First-principles data

Calculations on Cs₅H₄F (C2/m) with DFT-HSE06 yield a Cs-site bond length averaged over the 6 nearest neighbours of 3.161 Å.